{"compound": "CeCoSi", "space_group": "P4/nmm", "method": "PBEsol", "cell volume [Å³]": 104.3, "number of formula units Z": 2}
{"compound": "Ba(BF4)2", "space_group": "C2/m", "method": "r²SCAN", "cell volume [Å³]": 277.4, "number of atoms in the cell": 22}
{"compound": "β-NbH", "method": "LDA", "cell volume (8 atoms) [Å³]": 79.07, "volume per atom [Å³]": 9.883}
{"compound": "TaIrSb", "space_group": "Pnma", "method": "PBE", "cell volume [Å³]": 213.4, "number of formula units Z": 4}
{"compound": "Nb7WCo16", "space_group": "P-43m", "method": "SevenNet-l3i5 (machine-learned potential)", "cell volume [Å³]": 305.1, "number of formula units Z": 1}
{"compound": "U2BeC2", "space_group": "I4/mmm", "method": "r²SCAN", "cell volume (Z = 2) [Å³]": 137.9}
{"compound": "AgScCdAl", "space_group": "Pmmm", "method": "r²SCAN", "cell volume [Å³]": 76.67, "number of atoms in the cell": 4, "volume per atom [Å³]": 19.17}
{"compound": "CsRbCa2H6", "space_group": "Fm-3m", "method": "r²SCAN-L", "cell volume [Å³]": 742.8, "number of formula units Z": 4}
{"compound": "AuSbO2", "space_group": "R-3m", "method": "PET-OMat-S (machine-learned potential)", "cell volume (hexagonal axes, 12 atoms) [Å³]": 213.0}
{"compound": "MgBeGe2P4", "space_group": "C2", "method": "MACE-MPA-0 (machine-learned potential)", "cell volume [Å³]": 319.7, "number of atoms in the cell": 16, "volume per atom [Å³]": 19.98}
{"compound": "LiSc5Hf2(AsO4)8", "space_group": "I-42m", "method": "r²SCAN", "cell volume (96 atoms) [Å³]": 1104}
{"compound": "InAlNSb", "space_group": "Cm", "method": "vdW-DF-cx", "cell volume (16 atoms) [Å³]": 321.3, "volume per atom [Å³]": 20.08}
{"compound": "Ca11LaCd10As9Se9", "space_group": "Cm", "method": "r²SCAN+rVV10", "cell volume (Z = 2) [Å³]": 2034, "volume per atom [Å³]": 25.43}
{"compound": "Hf2Au", "space_group": "I4/mmm", "method": "PBE", "cell volume (6 atoms) [Å³]": 123.2}
{"compound": "Ga3Al", "space_group": "P4/mmm", "method": "PET-OMAD-S (machine-learned potential)", "cell volume [Å³]": 68.79, "number of formula units Z": 1, "volume per atom [Å³]": 17.20}
{"compound": "In4As3Sb", "space_group": "Pmm2", "method": "PBE", "cell volume [Å³]": 248.0, "number of formula units Z": 1, "volume per atom [Å³]": 31.00}
{"compound": "Cs2PbSn2Te4", "space_group": "C2/m", "method": "PBEsol", "cell volume (18 atoms) [Å³]": 691.4, "volume per atom [Å³]": 38.41}
{"compound": "Cu6PtO8", "space_group": "P2/m", "method": "HSE06", "cell volume [Å³]": 186.0, "number of atoms in the cell": 15, "volume per atom [Å³]": 12.40}
{"compound": "HgGaTeSeI", "space_group": "Cm", "method": "r²SCAN+rVV10", "cell volume (10 atoms) [Å³]": 319.0}
{"compound": "SnPb4CGe4", "space_group": "I-4m2", "method": "PBEsol", "cell volume (Z = 2) [Å³]": 562.5, "volume per atom [Å³]": 28.12}
{"compound": "GaInN2", "space_group": "R-3m", "method": "PET-MAD-S 1.6 (machine-learned potential)", "cell volume (hexagonal axes) [Å³]": 131.8, "number of atoms in the cell": 12, "volume per atom [Å³]": 10.98}
{"compound": "Mg3HgZn2O6", "space_group": "P3m1", "method": "PBEsol", "cell volume (Z = 1) [Å³]": 151.4}
{"compound": "RbNa2SbSeS3", "space_group": "Cm", "method": "PET-OMAD-S+D3(BJ) (machine-learned potential)", "cell volume [Å³]": 397.3, "number of atoms in the cell": 16}
{"compound": "Ti2NbMoN2", "space_group": "P4mm", "method": "r²SCAN+D3(BJ)", "cell volume (6 atoms) [Å³]": 72.98, "volume per atom [Å³]": 12.16}
{"compound": "Fe2WO6", "space_group": "Fdd2", "method": "r²SCAN+U", "cell volume (Z = 8) [Å³]": 830.9}
{"compound": "Ni3In", "space_group": "P63/mmc", "method": "r²SCAN", "cell volume (8 atoms) [Å³]": 101.3, "volume per atom [Å³]": 12.67}
{"compound": "NbMo", "space_group": "Pm-3m", "method": "PET-OMAD-S (machine-learned potential)", "cell volume (2 atoms) [Å³]": 32.58}
{"compound": "Al2Se2ICl", "space_group": "Cm", "method": "r²SCAN+rVV10", "cell volume [Å³]": 355.7, "number of atoms in the cell": 12}
{"compound": "Cr2AlNbS6", "space_group": "R3", "method": "PET-OMat-S (machine-learned potential)", "cell volume (hexagonal axes) [Å³]": 538.4, "number of formula units Z": 3}
{"compound": "GdO(NO3)", "space_group": "Cmme", "method": "r²SCAN+rVV10", "cell volume [Å³]": 313.9, "number of atoms in the cell": 24}
{"compound": "Ta2NbSe6H3", "space_group": "Cm", "method": "optB88-vdW", "cell volume [Å³]": 417.8, "number of formula units Z": 2}
{"compound": "LiCuAg2Cl4", "space_group": "Amm2", "method": "GFN1-xTB (tight binding)", "cell volume [Å³]": 366.8, "number of atoms in the cell": 16, "volume per atom [Å³]": 22.92}